{"formula": "La3Ag3Ga2", "sg": "Cmcm", "xc": "DFT-r2SCAN", "intensity reflection coefficient at 450 nm [%]": 50, "intensity reflection coefficient at 550 nm [%]": 55, "intensity reflection coefficient at 633 nm [%]": 57, "intensity reflection coefficient at 650 nm [%]": 57}
{"formula": "GdPd5", "sg": "Cmmm", "xc": "DFT-r2SCAN", "remark": "the magnetic order is undecided", "magnetic moment [μB per atom]": 1.17}
{"formula": "La4Au", "sg": "I4/mmm", "xc": "DFT-r2SCAN", "closest La–Au contact distance [Å]": 3.26, "dNN(La–La) [Å]": 3.65}
{"formula": "BiSiTe3", "sg": "R-3", "case": "holes", "xc": "r2SCAN + SOC", "remark": "The undoped crystal's own electrons and holes change the coefficient by 10 μV/K or more up to 10¹⁹ per cm³ at 600 K and up to 10¹⁹ at 900 K, and the second set's often at heavier doping and lower temperature too. Those values, of which some even have their sign reversed, hang on the gap, and on giving electrons and holes the same relaxation time. r2SCAN usually makes a gap too narrow. HSE06 gives these bands a gap of 0.39 eV", "900 K Seebeck coefficient when doped to 1e+18 carriers per cubic centimeter [uV/K]": -29, "900 K Seebeck coefficient when doped to 1e+19 carriers per cubic centimeter [uV/K]": 189, "900 K Seebeck coefficient when doped to 1e+20 carriers per cubic centimeter [uV/K]": 219, "900 K Seebeck coefficient when doped to 1e+21 carriers per cubic centimeter [uV/K]": 71}
{"formula": "Y6MgCo2", "sg": "Immm", "xc": "DFT-r2SCAN", "average volume per atom [A^3/atom]": 26.0}
{"formula": "SnGe3", "sg": "P-4m2", "xc": "DFT-r2SCAN", "length of lattice vector a [Å]": 4.169, "cell parameter along the c axis [Å]": 5.929, "mass per unit volume [g/cm^3]": 5.423, "avg. NN distance rNN [Å]": 2.529, "minimum first-shell distance around Sn [Å]": 2.619, "d_max from Sn to its first coordination shell [Å]": 2.619}
{"formula": "ZrNb3C4", "sg": "R-3m", "case": "neutral antisite Zr on the Nb sublattice (site 1 of 2), 32-site supercell", "xc": "DFT-r2SCAN", "electronic density of states near the Fermi level (within about 0.4 eV) [states/eV per atom]": 0.309}
{"formula": "KB5O6(OH)4·2H2O", "sg": "Aea2", "case": "valence-band holes", "xc": "r2SCAN + SOC", "remark": "The holes are so heavy that they may hop rather than move in bands, which the calculation assumes", "peak relaxation-time-normalized power factor at 300 K [×10¹⁰ W/(m K² s)]": 3.6, "peak relaxation-time-normalized power factor at 600 K [×10¹⁰ W/(m K² s)]": 3.1, "peak relaxation-time-normalized power factor at 900 K [×10¹⁰ W/(m K² s)]": 3.2}
{"formula": "CsSc4SnO2Te2", "sg": "P-3m1", "case": "(10-10) surface", "xc": "DFT-r2SCAN", "surface formation energy [J m-2]": 0.22}
{"formula": "Au8Zn", "sg": "Immm", "xc": "DFT-r2SCAN", "plasma energy [eV]": 7.51, "Fermi velocity vF (rms) [×10⁵ m/s]": 11.3, "ρλ [×10⁻¹⁶ Ω m²]": 10.3, "minimum plasma energy ħω_p [eV]": 7.38, "maximum plasma frequency [eV]": 7.65, "product of bulk resistivity and mean free path (ρ0λ) along the optimal axis [×10⁻¹⁶ Ω m²]": 9.98}
{"formula": "rhombohedral CoZrF6", "case": "(10-14) slab, half a layer of F termination above half a layer of F and CoZrF2, from the bulk band edges", "xc": "DFT-HSE06", "VBM depth below vacuum [eV]": 8.94}
{"formula": "KGdW2O8", "sg": "C2/c", "xc": "DFT-r2SCAN", "mean K Bader volume [Å³]": 18.7, "mean Gd Bader volume [Å³]": 14.0, "mean W Bader volume [Å³]": 9.0, "mean O Bader volume [Å³]": 13.8}